First-principles data

SbAs3N4O4 (space group P1) / HSE06 / enthalpy of mixing ΔH_mix from the Cc end members SbNO and AsNO 1.837 meV/atom